Calculated properties

compound; space group; case; theory; remark; result; experimental value
Fr2MnS2; Ibam; -; HSE06; -; "calculated min. direct gap 3.11 eV; calculated band gap with SOC 2.93 eV"; -
BaDyO6I; P312; -; SevenNet-0 (machine-learned potential); -; lowest zone-center optical phonon frequency (negative if imaginary) 60.24 cm⁻¹; -
HfTi2TaVC5; Cm; -; r2SCAN; -; bulk modulus 269 GPa; -
Sn3TeSe2; P-3m1; -; r2SCAN+rVV10; -; average volume per atom 28.3 A^3/atom; -
PuOI; P4/nmm; -; PBEsol+SOC; -; magnetization M 1.56 μB per atom; -
Cr2GaC MAX phase; P63/mmc; substitutional Ca on the Cr site, 1 out of 16; r2SCAN+rVV10; -; "DOS within ~0.4 eV of EF 0.637 states/eV per atom; spin polarisation in the vicinity of the Fermi level 50.01 %; cell spin magnetic moment 28.16 Bohr magnetons; largest single-site spin moment (m_max) 2.168 Bohr magnetons"; -
Mg4AuAl; I422; -; PET-OMAD-S (machine-learned potential); -; lowest zone-center optical phonon frequency (negative if imaginary) 93.94 cm⁻¹; -
VTaSi; P4/nmm; -; optB88-vdW; -; average volume per atom 15.7 A^3/atom; -
Li3Cu2Zn4; P-3m1; -; r2SCAN, Reuss's bound at 300 K; -; Reuss bulk modulus KR at room temperature (r2SCAN) 65.6 GPa; -
delta-Ni2Si; -; -; HSE06+D3, Reuss's bound, as under hydrostatic pressure; -; bulk modulus 223 GPa; bulk modulus 147 GPa (Pbnm, third-order Birch-Murnaghan fit to 75 GPa, X-ray diffraction)
CaRhO; P42/mmc; -; PBEsol; -; heat of formation -1.31 eV/atom; -
Sc5HfZn6; Cmmm; -; r2SCAN; -; "(ρλ)_max (worst transport axis) 15.7 ×10⁻¹⁶ Ω m²; charge-current spin polarization Pj -26 %"; -
P3121 AlPO4(0001) on P63/mmc Sc2O2S(0001); -; -; r2SCAN+rVV10; -; closest atomic contact across the interface 1.73 Å; -
usovite (Ba2CaMgAl2F14); -; conduction electrons; r2SCAN + SOC; -; "peak thermoelectric power factor per relaxation time at room temperature 3.0 ×10¹⁰ W/(m K² s); peak thermoelectric power factor per relaxation time at 600 K 8.3 ×10¹⁰ W/(m K² s); peak thermoelectric power factor per relaxation time at 900 K 14 ×10¹⁰ W/(m K² s)"; -
AgGa2Al9; P4/mmm; -; r2SCAN; -; "width of the hyperbolic region 0.00 eV; interband ε2 averaged over 800–2500 nm 84"; -
Ba2Mn3O8; C2/m; -; r2SCAN+U; -; "antiferromagnetic ordering temperature 19 K; TMF 44 K; ΘCW -16 K; energy width of the spin-wave spectrum 11 meV; maximum magnon propagation speed 2.7 km/s"; -
GaAlAsP; R3m; -; r2SCAN + SOC; -; "ratio of a-axis electrical conductivity to relaxation time at 900 K without doping 0.00048 ×10¹⁸ per Ω m s; c-axis electrical conductivity per relaxation time σ/τ of the undoped material at 900 K 0.00049 ×10¹⁸ per Ω m s"; -
Fm-3m Au(100) on Fm-3m HgF2(100), fit 4; -; -; r2SCAN+rVV10 with HSE06 band edges; this method failed a lab check: a barrier's change between two metals on one substrate; "n-type barrier height 0.327 eV; p-type barrier height 2.16 eV"; -
Im-3m Na(100) on Pnma SrCaSi(001), fit 3; -; -; r2SCAN+rVV10; -; "closest atomic contact across the interface 2.93 Å; interface dipole Δ 0.582 eV"; -
SmMoO4F; P21/c; (10-2) surface plane, outermost layer O, subsurface F and 2 O; r2SCAN; -; γ_surf 0.44 J/m^2; -
Fm-3m K2S(111) on a Fm-3m Rb2Te(111) substrate; -; -; r2SCAN+rVV10 with HSE06 band edges; -; "valence band offset Ev(K2S) − Ev(Rb2Te) -0.494 eV; conduction band offset Ec(K2S) − Ec(Rb2Te) 0.340 eV"; -
Mg4Zn3Sb2O12; C2/c; -; r2SCAN; -; "effective mass of holes at 5° to the a-axis 2.9 m_e; effective hole mass parallel to b 3.1 m_e; m* of holes at 5° from the normal to (001) 27 m_e"; -
Ba3Ca(CN2)N2; Pnma; -; r2SCAN; -; average volume per atom 20.7 A^3/atom; -
ZnTiO3(10−14) with a Mo(110) overlayer; -; -; r2SCAN+rVV10 with HSE06 band edges; -; n-type barrier height 1.05 eV; -
Sc2MgAl; Fm-3m; -; r2SCAN; -; electronic density of states at the Fermi level N(EF) 0.61 per eV per atom; -
K2NiP2; Cmcm; at a temperature of 300 K; r2SCAN; -; "wavenumber below which vibrational modes carry 50% of the heat current 50 cm⁻¹; wavenumber below which vibrational modes carry 90% of the heat current 110 cm⁻¹"; -
P-6m2 MoP(10-11) on I-42m Cu2HgSiTe4(110); -; -; r2SCAN+rVV10 with HSE06 band edges; this method failed a lab check: a barrier's change between two metals on one substrate; "n-type barrier height 0.33 eV; p-type barrier height 0.37 eV"; -
NaTl-type LiZn; Fd-3m; -; r2SCAN; -; heat of formation -0.21 eV/atom; -
TiSnO3; P21/m; native Ti interstitial, at the chemical potential limit most favorable to the defect; r2SCAN+rVV10 with HSE06 band edges; further charges may be stable; defect formation energy at the valence band maximum (q = +1) 3.52 eV; -
Ba2Yb(BO3)2Cl; P21/m; (10-1) surface, ending in Ba (out of BaO) over O, O (out of BaO) and B; r2SCAN; -; Ba surface-atom displacement along the outward normal, referenced to the slab center -0.08 Å; -
ScInN2; R-3m; -; mBJ; -; reciprocal of the direction-averaged inverse hole effective mass 0.489 m_e; -
MgZnS2; P-4m2; S-on-Zn antisite, at the chemical potential limit most favorable to the defect; r2SCAN with HSE06 band edges; -; "defect formation energy at the valence band maximum (q = +3) 1.23 eV; defect formation energy at the valence band maximum (q = +2) 0.88 eV; defect formation energy at the valence band maximum (q = +1) 1.28 eV; defect formation energy at the valence band maximum (q = 0) 2.18 eV; defect formation energy at the valence band maximum (q = -1) 4.37 eV; defect formation energy at the valence band maximum (q = -2) 6.65 eV"; -